Computed values

r2SCAN+rVV10 run on bilayer with ZrSSe on top of MoTe2 (remark: unreliable, as it has next to no gap) finished: interfacial binding energy (E_b) = 15.9 meV Å⁻², van der Waals gap = 3.62 Å, interface dipole (ID) = 0.208 eV
r2SCAN+rVV10 run on bilayer with HfNI on top of WTeS finished: interfacial binding energy (E_b) = 16.81 meV Å⁻², van der Waals gap = 3.545 Å, interface dipole (ID) = -0.115 eV
r2SCAN+rVV10 run on bilayer with BN on top of WSe2 finished: interfacial binding energy (E_b) = 17.3 meV Å⁻², van der Waals gap = 3.50 Å, interface dipole (ID) = -0.150 eV
r2SCAN+rVV10 run on bilayer with phosphorene on top of SnSe finished: interfacial binding energy (E_b) = 21.1 meV Å⁻², van der Waals gap = 3.34 Å, interface dipole (ID) = 0.0886 eV
r2SCAN+rVV10 run on ZnPS3 on SnSe2 finished: interfacial binding energy (E_b) = 12.9 meV Å⁻², van der Waals gap = 3.55 Å, interface dipole (ID) = -0.0508 eV
r2SCAN+rVV10 run on bilayer with PbI2 on top of W0.5Mo0.5Te2 finished: interfacial binding energy (E_b) = 11.6 meV Å⁻², van der Waals gap = 3.86 Å, interface dipole (ID) = -0.0275 eV
r2SCAN+rVV10 run on bilayer with SnS on top of GeBi2Te4 finished: interfacial binding energy (E_b) = 18.4 meV Å⁻², van der Waals gap = 3.37 Å, interface dipole (ID) = -0.0661 eV
r2SCAN+rVV10 run on bilayer with SnSe on top of HfS3 (remark: unreliable, as it has next to no gap) finished: interfacial binding energy (E_b) = 17.6 meV Å⁻², van der Waals gap = 3.41 Å, interface dipole (ID) = 0.00478 eV
r2SCAN+rVV10 run on PtS2 on BiBrTe finished: interfacial binding energy (E_b) = 13.10 meV Å⁻², van der Waals gap = 3.503 Å, interface dipole (ID) = 0.122 eV
r2SCAN+rVV10 run on HfS3 on BiOI finished: interfacial binding energy (E_b) = 13.70 meV Å⁻², van der Waals gap = 3.614 Å
r2SCAN+rVV10 run on Mg(OH)2 on SnSe finished: interfacial binding energy (E_b) = 15.5 meV Å⁻², van der Waals gap = 2.49 Å, interface dipole (ID) = -0.287 eV
r2SCAN+rVV10 run on bilayer with PtTeSe on top of ZrS2 finished: interfacial binding energy (E_b) = 14.5 meV Å⁻², van der Waals gap = 3.31 Å, interface dipole (ID) = -0.0644 eV
r2SCAN+rVV10 run on bilayer with ZnPS3 on top of GaS finished: interfacial binding energy (E_b) = 13.11 meV Å⁻², van der Waals gap = 3.588 Å, interface dipole (ID) = 0.022 eV
r2SCAN+rVV10 run on bilayer with W0.75Mo0.25Te2 on top of MoSi2N4 finished: interfacial binding energy (E_b) = 18.5 meV Å⁻², van der Waals gap = 3.60 Å, interface dipole (ID) = 0.150 eV
r2SCAN+rVV10 run on PtSe2 on PtS2 finished: interfacial binding energy (E_b) = 14.8 meV Å⁻², van der Waals gap = 3.37 Å, interface dipole (ID) = -0.0583 eV
r2SCAN+rVV10 run on bilayer with W0.25Mo0.75Te2 on top of HfS2 (remark: unreliable, as it has next to no gap) finished: interfacial binding energy (E_b) = 15.71 meV Å⁻², van der Waals gap = 3.605 Å, interface dipole (ID) = -0.158 eV
r2SCAN+rVV10 run on bilayer with ZrSeS on top of WSe2 finished: interfacial binding energy (E_b) = 15.5 meV Å⁻², van der Waals gap = 3.42 Å, interface dipole (ID) = 0.0860 eV
r2SCAN+rVV10 run on bilayer with PbFI on top of WTe2 finished: interfacial binding energy (E_b) = 12.83 meV Å⁻², van der Waals gap = 3.876 Å
r2SCAN+rVV10 run on bilayer with MoSeS on top of ZrSeS finished: interfacial binding energy (E_b) = 15.4 meV Å⁻², van der Waals gap = 3.35 Å, interface dipole (ID) = -0.0117 eV
r2SCAN+rVV10 run on Mo0.75W0.25Te2 on MoTeS finished: interfacial binding energy (E_b) = 18.0 meV Å⁻², van der Waals gap = 3.56 Å, interface dipole (ID) = -0.217 eV
r2SCAN+rVV10 run on bilayer with MoS2 on top of WSeTe finished: interfacial binding energy (E_b) = 18.00 meV Å⁻², van der Waals gap = 3.641 Å, interface dipole (ID) = 0.141 eV
r2SCAN+rVV10 run on bilayer with PdS2 on top of HfS2 finished: interfacial binding energy (E_b) = 14.4 meV Å⁻², van der Waals gap = 3.24 Å, interface dipole (ID) = -0.0764 eV
r2SCAN+rVV10 run on bilayer with ZrNCl on top of ZrSe2 finished: interfacial binding energy (E_b) = 12.5 meV Å⁻², van der Waals gap = 3.39 Å, interface dipole (ID) = -0.0781 eV
r2SCAN+rVV10 run on bilayer with In2Se3-oct on top of WSi2N4 finished: interfacial binding energy (E_b) = 16.8 meV Å⁻², van der Waals gap = 3.39 Å, interface dipole (ID) = 0.496 eV
r2SCAN+rVV10 run on bilayer with MoTe2 on top of PtSeS finished: interfacial binding energy (E_b) = 16.32 meV Å⁻², van der Waals gap = 3.568 Å, interface dipole (ID) = -0.261 eV
r2SCAN+rVV10 run on bilayer with W0.75Mo0.25Te2 on top of WTe2 finished: interfacial binding energy (E_b) = 17.2 meV Å⁻², van der Waals gap = 3.90 Å, interface dipole (ID) = 0.0168 eV
r2SCAN+rVV10 run on bilayer with MoSeTe on top of W0.25Mo0.75S2 finished: interfacial binding energy (E_b) = 17.7 meV Å⁻², van der Waals gap = 3.66 Å, interface dipole (ID) = -0.110 eV